r²SCAN with HSE06 band edges predicts that Si on Ga's site in Ca5Ga6O14 (Cmc21) (site 8b at 0.14 0.15 0.74, in the growth that favours it most) (remark: further charges may be stable) has a defect formation energy at mid-gap of -0.46 eV.
PET-MAD-S 1.6 (machine-learned potential) gives C1 Ge1 Si6 (P3m1) ((0001) in-plane biaxial strain of +1.5%) a softest optical mode frequency at q = 0 (negative if unstable) of 84.13 cm^-1.
rev-vdW-DF2 gives Co2 Ga1 Ge1 (Fm-3m) a softest optical mode frequency at q = 0 (negative if unstable) of 180.3 cm^-1.
r2SCAN gives Bi15CuTi15MoO56 (P1) a cell volume per atom of 12.9 Å3/atom.
r2SCAN gives Bi2 Li3 Pr1 (P-3m1) an interband ε_2 at 0.5 eV of 0.25, an interband ε_2 at 0.75 eV of 0.11, an interband ε_2 at 1 eV of 5.5, an interband ε_2 at 1.25 eV of 10, an interband ε_2 at 1.5 eV of 17 and an interband ε_2 at 2 eV of 14.
r2SCAN gives Lu1 O3 Y1 (P6₃/mmc) an energy above the convex hull of 75 meV atom⁻¹, an energy of cohesion of 7.18 eV atom⁻¹ and a calculated density of 7.08 g/cm^3.
r2SCAN gives Dy1 In5 Pd1 (P4/mmm) an incompressibility of 72 GPa.
r²SCAN with spin–orbit coupling predicts that VCoNi6 (Amm2) has a spin magnetization of 0.43 T.
r2SCAN predicts that Mg4 Sc5 Zn1 (P4/mmm) has a N_3d(E_F) of Sc in states/(eV·Sc atom) of 1.38 and a N_3d(E_F) of Zn in states/(eV·Zn atom) of 0.024.
r²SCAN+rVV10 gives As1 Ba1 Cu1 (I4₁md) an energy above the convex hull of 42 meV atom⁻¹, an energy of cohesion of 4.01 eV atom⁻¹ and a calculated density of 6.24 g/cm^3.
r2SCAN predicts that the Mn1 O6 Pt3 (100) surface (Cmmm) (outermost layer half a layer of O, subsurface half a layer of Pt, half a layer of O and MnPtO₂) has an outward shift δz of outer O atoms with respect to mid-slab of -0.24 Å.
r2SCAN predicts that Hf3Ti2Rh3 (Immm) has a NN Hf–Rh separation of 2.77 Å and a shortest Ti–Ti distance of 2.78 Å.
r²SCAN+U gives O9 Pb2 V3 (P1) a NN V–O separation of 1.65 Å and a NN Pb–O separation of 2.36 Å.
r2SCAN gives Au1 Cd2 Li2 (C2/m) a cell volume per atom of 17.7 Å3/atom.
HSE06 predicts that Cd2 Cs1 P2 Rb1 (P4mm) (+1.6% (001) biaxial strain, out-of-plane dimension fixed) has a mean distance to the closest neighbouring atom of 3.018 Å, a minimum distance from P to its nearest neighbors of 2.744 Å and a maximum first-shell bond length around phosphorus of 2.760 Å.
r²SCAN+rVV10 gives As1 Ba2 Te4 (P2₁/m) a Te 5s orbital occupancy per atom of 1.9, a centre of gravity of the occupied Te 5s states with respect to the Fermi energy of -10.41 eV, a Te 5p orbital occupancy per atom of 4.7 and a centre of gravity of the occupied Te 5p states with respect to the Fermi energy of -1.96 eV.